r2SCAN predicts that orthorhombic Al$_{2}$ZnCuLa [Imm2, No. 44] has an unscreened intraband plasma energy of 4.89 eV, a smallest principal value of unscreened ħω_p of 4.74 eV, a first (lowest) plasmon energy of 12.99 eV, a −ε′/ε″ (633 nm) of 0.05, a percentage of solar radiation absorbed by an opaque slab of 40 % and a luminous transmittance of a 10 nm thick film of 23 %.